[r2SCAN] rhombohedral La3Al (space group R-3m, No. 166) (remark: the magnetic order is undecided): total spin moment = 0.65 μB per formula unit
[r2SCANh] tetragonal Ca4ZnO5 (space group I4, No. 79): total spin moment = 0.00 μB per formula unit
[optB86b-vdW] tetragonal lutetium nickel borocarbide (space group I4/mmm, No. 139): total spin moment = 0.00 μB per formula unit
[r2SCAN] tetragonal KB5C (space group P4mm, No. 99): total spin moment = 0.00 μB per formula unit
[r2SCAN] TaV2In (space group Cmmm): total spin moment = 0.00 μB per formula unit
[r2SCAN] Li7Ge3OsO12 (space group C2): total spin moment = 0.00 μB per formula unit
[PBEsol+U] Cs3TbF6 (space group Fm-3m) (remark: other calculations of this phase find no net moment): total spin moment = 6.0 μB per formula unit
[r2SCAN] orthorhombic LiEu3SiO4Cl3 (space group Pmna, No. 53): total spin moment = 21.0 μB per formula unit
[r2SCAN+rVV10] Sn4TeBr6 (space group Cm): total spin moment = 0.00 μB per formula unit
[HSE06] cubic ScCo (space group Pm-3m, No. 221): total spin moment = 0.30 μB per formula unit
[r2SCAN+U+rVV10] cubic MnNbF6 (space group Fm-3m, No. 225): total spin moment = 0.00 μB per formula unit
[PBEsol] orthorhombic Ba2CoCu2N2 (space group Cmce, No. 64): total spin moment = 1.13 μB per formula unit
[r2SCAN] hexagonal Mg2RhP (space group P63/mmc, No. 194): total spin moment = 0.00 μB per formula unit
[r2SCAN+U] alpha′-NaV2O5: total spin moment = 0.00 μB per formula unit
[r2SCAN] tetragonal niobium monoarsenide (space group I41md, No. 109): total spin moment = 0.00 μB per formula unit
[LDA] corundum-type divanadium trioxide (space group R-3c, No. 167) (remark: other calculations of this phase find no net moment): total spin moment = 2.23 μB per formula unit
[PBE] GdCo3B2 (space group P6/mmm): total spin moment = 6.95 μB per formula unit
[r2SCAN] Fe6Ta4O19 (space group P-31m): total spin moment = 0.00 μB per formula unit
[r2SCAN] trigonal Cs2LiCrBr6 (space group P-3m1, No. 164) (remark: other calculations of this phase find no net moment): total spin moment = 3.0 μB per formula unit
[r2SCAN] rhombohedral Rh2Co4Pt (space group R3m, No. 160) (remark: another spin order may be lower): total spin moment = 9.46 μB per formula unit
[r2SCAN+rVV10] CuMgNiCoSe4 (space group P21/m): total spin moment = 0.00 μB per formula unit
[r2SCAN+rVV10] orthorhombic Hf2TaTiO8 (space group Pmm2, No. 25) (remark: another spin order may be lower): total spin moment = 1.00 μB per formula unit
[r2SCAN] Sr2Ge2Si (space group P41212): total spin moment = 0.00 μB per formula unit
[vdW-DF] tetragonal SrIrFeB2 (space group I-4m2, No. 119) (remark: another spin order may be lower): total spin moment = 0.90 μB per formula unit
[PBEsol] Mn2Cu9Sb (space group P4/mmm) (remark: another spin order may be lower): total spin moment = 8.26 μB per formula unit
[rev-vdW-DF2] tetragonal RuNi8 (space group I4/mmm, No. 139): total spin moment = 5.59 μB per formula unit
[WC] triclinic MnCr2Se4 (space group P-1, No. 2): total spin moment = 0.00 μB per formula unit
[r2SCAN] monoclinic V5WRu6 (space group P2/m, No. 10): total spin moment = 0.00 μB per formula unit
[r2SCAN+rVV10] rhombohedral BaPtSe6 (space group R-3, No. 148): total spin moment = 0.00 μB per formula unit
[r2SCAN+rVV10] monoclinic Co2NbMoS6 (space group C2/m, No. 12) (remark: the magnetic order is undecided): total spin moment = 0.43 μB per formula unit
[r2SCAN] orthorhombic Ti3HSiO (space group Cmcm, No. 63): total spin moment = 0.00 μB per formula unit
[r2SCAN] tetragonal CdZnTe2 (space group I-42d, No. 122): total spin moment = 0.00 μB per formula unit